DFT results

We ran r2SCAN on ordered W0.5Mo0.5Si2 (P4/mmm, tetragonal) and found that its unit cell volume (6 atoms) is 80.34 Å³. When ordered ScOI0.5Br0.5 (C2/m, monoclinic) is calculated with HSE06+D3, the unit-cell volume (24 atoms) is 482.4 Å³ and the volume per atom is 20.10 Å³. When C6H5BrN2 (P-1, triclinic) is calculated with r²SCAN+D3(BJ), the volume of the conventional unit cell (28 atoms) is 339.9 Å³ and the volume per atom is 12.14 Å³. When SnGe7C2 (I-4m2) is calculated with PBEsol, the volume of the conventional unit cell is 379.6 Å³, the number of formula units Z is 2 and the volume per atom is 18.98 Å³.